r2SCAN predicts that LaYMnRh2 (Pmmm) (SL with (m, n) = (1, 1)) has a mean distance from La to its 15 nearest neighbours of 3.350 Å.